Simulation summary

At the r²SCAN level, SnZn3Ti2 [Pmc2_1] shows a total magnetic moment per formula unit of 0.00 μB.

According to r²SCAN, Sc7O2N5 [Immm] has a magnetic moment of 0.00 μB/formula unit.